DFT results

Within hybrid DFT (HSE06), Be on Ga's site next to Cd on Ga's site in wurtzite GaN (P63mc) (remark: shallow levels aren't counted) is found to have a lower limit of the stable charge-state range of -2 e.
N on O's site next to Sr on Hf's site in monoclinic HfO2 (P21/c) was studied in hybrid DFT (HSE06) (remark: shallow levels aren't counted), where its lower limit of the stable charge-state range equals -3 e.
Within hybrid DFT (HSE06), C_P-Cd_In in zinc-blende indium(III) phosphide (remark: C_P–Cd_In can rearrange into a lower defect; shallow levels aren't counted) is found to have a lower limit of the stable charge-state range of -2 e.
Within hybrid DFT (HSE06), F_O-Ga_Hf in HfZrO4 (HZO) (Pc) (an ordered alloy) (remark: the host may rearrange around F_O–Ga_Hf(-2); shallow levels aren't counted) is found to have a lower limit of the stable charge-state range of -2 e.
Within hybrid DFT (HSE06), Be_Ga-V_Ga in zinc-blende gallium(III) arsenide (remark: Be_Ga–v_Ga can rearrange into a lower defect; shallow levels aren't counted) is found to have a lower limit of the stable charge-state range of -4 e.
Within hybrid DFT (HSE06), Al_C-C_i in C (carbon) (Fd-3m) (remark: the host may rearrange around Al_C–C_i(-3); shallow levels aren't counted) is found to have a lower limit of the stable charge-state range of -3 e.
Within hybrid DFT (HSE06), N_O-N_O in zircon-type hafnium orthosilicate (remark: shallow levels aren't counted) is found to have a lower limit of the stable charge-state range of -2 e.